DFT results

1. silver indium sulfide (AgInS₂) (No. 166), n-type carriers: r2SCAN with spin–orbit coupling (remark: The undoped crystal's own electrons and holes change the coefficient by 10 μV/K or more up to 10¹⁹ per cm³ at 600 K and up to 10²⁰ at 900 K, and the second set's often at heavier doping and lower temperature too. Those values hang on the gap, and on giving electrons and holes the same relaxation time. r2SCAN usually makes a gap too narrow. HSE06 gives these bands a gap of 0.90 eV) peak relaxation-time-normalized power factor at room temperature 9.7 ×10¹⁰ W/(m K² s), peak relaxation-time-normalized power factor at 600 K 24 ×10¹⁰ W/(m K² s), peak relaxation-time-normalized power factor at 900 K 41 ×10¹⁰ W/(m K² s)
2. N₅Ta₃W₂ (No. 38), neutral antisite tantalum on the tungsten sublattice (site 1 of 2), supercell of 50 atoms: HSE near-Fermi-level density of states (DOS, window half-width ≈ 0.4 eV) 0.276 states/eV per atom
3. FeO₈OsSr₄ (No. 65): r2SCAN+U ⟨q_Bader⟩(Sr) 1.60 e, ⟨q_Bader⟩(Fe) 1.91 e, ⟨q_Bader⟩(Os) 2.29 e, ⟨q_Bader⟩(O) -1.32 e
4. C₅H₆O₂ (No. 19): r2SCAN+rVV10 shifted to the HSE06 gap direct absorption onset at α = 1 μm⁻¹ 3.99 eV, theoretical absorption threshold measured from the band-gap energy 0.16 eV, direct absorption onset at α = 10 μm⁻¹ 4.32 eV, direct optical absorption coefficient α at λ = 589 nm 0.00 per μm, theoretical maximum power conversion efficiency of a 0.5 μm thick solar cell from direct absorption 0.0 %
5. PbS₃ (No. 11): r2SCAN+rVV10 K/μ 1.60, longitudinal acoustic velocity 2.74 km/s, transverse wave speed cT 1.60 km/s, average speed of sound 1.77 km/s, TD 180 K, κL,min 0.38 W/m·K
6. rubidium dibromoiodide (RbIBr₂) (No. 166), +1.2% [0001] uniaxial strain: HSE theoretical smallest valence-to-conduction band gap at the same k-point 3.228 eV, hole effective mass (harmonic mean over directions) 2.148 mₑ, strain energy per atom 0.205 meV/atom, longitudinal stress in uniaxial tension (+) or compression (−) 0.107 GPa
7. Al₄AsInSb₄ (No. 82), at 1 GPa: TASK theoretical smallest valence-to-conduction band gap at the same k-point 2.465 eV
8. CaGaInPt (No. 36): r²SCAN hyperbolic window width 0.00 eV, ⟨ε2^inter⟩ (800–2500 nm) 26
9. Ce₃O₈Pu (No. 166): r2SCAN+U cell volume per atom 13.3 Å³/atom
10. zinc-blende GeSi, vacancy–boron complex (v_Ge–B_Si), compositionally ordered alloy: HSE (remark: B_Si–v_Ge(-2) can rearrange into a lower defect; B_Si(-1) can rearrange into a lower defect; v_Ge(-1) can rearrange into a lower defect) pair binding energy for (B_Si-v_Ge)[2−] formed from B_Si[−] + v_Ge[−] (energy cost of separating the pair) -0.32 eV
11. Mg2RhCu3 (R-3m): r²SCAN stiffness matrix element C11 191 GPa, stiffness matrix element C12 79.7 GPa, stiffness matrix element C13 83.7 GPa, stiffness matrix element C33 202 GPa, stiffness matrix element C44 39.7 GPa, stiffness matrix element C14 8.3 GPa
12. LaCoRhP2 (I-4m2): r²SCAN g(EF) 0.49 per eV per atom
13. Ag₂Ba₂Te₃ (No. 12): r2SCAN+rVV10 cell volume per atom 33.0 Å³/atom
14. Nb₅Ta₄ (No. 164): r2SCAN+SOC cell volume per atom 18.0 Å³/atom
15. Ni5O8 (R-3m), at 600 K: r2SCAN+U κph 13 W/m·K, isotopically pure lattice thermal conductivity 14 W/m·K, κL at 100 nm grain size 9.3 W/m·K, lattice component of thermal diffusivity 3.6 mm²/s, heat capacity at constant volume (Cv) 3.66 MJ/(m³ K), anharmonic phonon line width in % of frequency (heat-capacity-weighted average) 1.5
16. BeCl₅RbSr (No. 15): r2SCAN+rVV10 effective mass of electrons 0.49 mₑ
17. AuBS₂ (No. 15), hole carriers: HSE06 with spin–orbit coupling S (300 K, doping 1e+18 cm⁻³) 511 uV/K, S (300 K, doping 1e+19 cm⁻³) 315 uV/K, S (300 K, doping 1e+20 cm⁻³) 139 uV/K, S (300 K, doping 1e+21 cm⁻³) 34 uV/K
18. CeNaO₅P (No. 15): r²SCAN energy above the convex hull 43 meV/atom, E_coh per atom 5.71 eV/atom, density 3.93 g cm⁻³
19. LaPd₅Si₂ (No. 71): r²SCAN number of 3p electrons per silicon atom in filled states 2.7, centre of gravity of the occupied Si 3p states with respect to the Fermi energy -4.08 eV
20. P₂RhRuSr (No. 119): DFT-LDA near-Fermi-level density of states (DOS, window half-width ≈ 0.4 eV) 0.360 states/eV per atom
21. MgV6O15 (P1): r2SCAN+U V 3d projected DOS at the Fermi level (states/eV per V atom) 0.13, O 2p projected DOS at the Fermi level (states/eV per O atom) 0.014
22. Ga₄Rh₅Ta (No. 123): r²SCAN g(EF) 0.33 per eV per atom
23. amorphous Si50La39Zr11 oxide: r2SCAN+rVV10 (remark: a learned potential made the glass) density 4.45 g cm⁻³
24. CuAu-type GaInP₂: HSE cell volume per atom 22.9 Å³/atom
25. CaGaGeZn₂ (No. 44): r²SCAN principal component of the electric field gradient at the calcium site 1.09 ×10²¹ V/m², asymmetry parameter η of the Ca EFG tensor 0.13, Ca quadrupolar coupling magnitude 1.07 MHz, highest Ca NQR frequency 0.229 MHz, principal component of the electric field gradient at the gallium site -4.34 ×10²¹ V/m², asymmetry parameter η of the Ga EFG tensor 0.94
26. Cl₇Nb₃Te (No. 164): r2SCAN+rVV10 electron effective mass mn* (density of states) 10 mₑ, Nc at room temperature 8e+20 cm^-3, energy of the next conduction band above the lowest one 0.00 eV, mh* 4.4 mₑ, valence-band density-of-states effective mass 6.3 mₑ, hole effective density of states (Nv) at room temperature 4e+20 cm^-3
27. CoFe₄Rh (No. 12): r²SCAN E_form -0.17 eV/atom
28. La2CrVS6 (P21/c): r²SCAN closest Cr–S contact distance 2.40 Å, closest V–S contact distance 2.40 Å, closest La–S contact distance 2.86 Å
29. Ca₃Ge₂PtSn₃ (No. 189): r²SCAN reflectivity at 450 nm 54 %, reflectivity at 550 nm 56 %, reflectivity at 633 nm 57 %, reflectivity at 650 nm 56 %
30. Ca₂O₈PaPu (No. 65): r²SCAN Bader volume averaged over Ca sites 11.8 Å3, Bader volume averaged over Pa sites 16.9 Å3, Bader volume averaged over Pu sites 13.3 Å3, Bader volume averaged over O sites 15.5 Å3
31. CuRhSc₃ (No. 63): r²SCAN hyperbolic window width 0.00 eV, ⟨ε2^inter⟩ (800–2500 nm) 38
32. I-42m Cu2CdGeTe4(001) on Fm-3m MnO(100): r2SCAN+rVV10 work of separation 0.691 J/m², closest atomic contact across the interface 2.04 Å, potential step due to the interface dipole 0.781 eV